Calculated properties

Task: estimate the DFT-r2SCAN result for YSiBO5 [P31].
Answer: electron Fröhlich coupling constant 5.03, e⁻ polaron binding energy 362 meV, hole–LO-phonon Fröhlich coupling αh 7.09 and average LO phonon energy 67 meV